Simulation summary

Compound & Theory & Remark & Result \\
\hline
Fm-3m PbS(110) on R-3m SrZrN2(10-14) & r2SCAN+rVV10 with HSE06 band edges & - & band offset VBM(PbS) − VBM(SrZrN$_{2}$) 0.181 eV; band offset CBM(PbS) − CBM(SrZrN$_{2}$) -0.523 eV \\
tetragonal AlInAs$_{2}$(112) [zincblende (110)]/tetragonal InGaP$_{2}$(100) [zincblende (110)] heterojunction, fit 3 & r2SCAN+rVV10 with HSE06 band edges & not checked against measurements & band offset VBM(AlInAs$_{2}$) − VBM(InGaP$_{2}$) 0.27 eV; band offset CBM(AlInAs$_{2}$) − CBM(InGaP$_{2}$) -0.11 eV \\
orthorhombic CaMnO$_{3}$(010)/hexagonal GaN(11$\bar{2}$0) heterojunction & r2SCAN+rVV10 with HSE06 band edges & - & band offset VBM(CaMnO$_{3}$) − VBM(GaN) -0.84 eV; band offset CBM(CaMnO$_{3}$) − CBM(GaN) -2.13 eV \\
tetragonal CuInSe$_{2}$(101)/tetragonal ZnSnP$_{2}$(101) heterojunction, fit 2 & r2SCAN+rVV10 & this method missed its lab check & band offset VBM(CuInSe$_{2}$) − VBM(ZnSnP$_{2}$) -0.04 eV; band offset CBM(CuInSe$_{2}$) − CBM(ZnSnP$_{2}$) -1.32 eV \\
tetragonal Cu$_{2}$CdGeTe$_{4}$(103)/orthorhombic Cu$_{2}$MgSiS$_{4}$(010) heterojunction & r2SCAN+rVV10 with HSE06 band edges & - & band offset VBM(Cu$_{2}$CdGeTe$_{4}$) − VBM(Cu$_{2}$MgSiS$_{4}$) 1.21 eV; band offset CBM(Cu$_{2}$CdGeTe$_{4}$) − CBM(Cu$_{2}$MgSiS$_{4}$) -1.38 eV \\
AgCd2GaS4(100) (Pmn2_1)/PrCuS2(001) (P2_1/c) interface & r2SCAN+rVV10 with HSE06 band edges & 4f levels left out & band offset VBM(AgCd$_{2}$GaS$_{4}$) − VBM(PrCuS$_{2}$) -0.70 eV; band offset CBM(AgCd$_{2}$GaS$_{4}$) − CBM(PrCuS$_{2}$) -0.53 eV \\
orthorhombic Bi$_{2}$S$_{3}$(100)/monoclinic PbTi$_{3}$O$_{7}$(100) heterojunction & r2SCAN+rVV10 with HSE06 band edges & - & band offset VBM(Bi$_{2}$S$_{3}$) − VBM(PbTi$_{3}$O$_{7}$) 0.69 eV \\
TiO$_{2}$(101) (I4$_{1}$/amd)/SiO$_{2}$(110) (I$\bar{4}$2d) heterojunction & r2SCAN+rVV10 with HSE06 band edges & - & band offset VBM(TiO$_{2}$) − VBM(SiO$_{2}$) 0.885 eV; band offset CBM(TiO$_{2}$) − CBM(SiO$_{2}$) -3.35 eV \\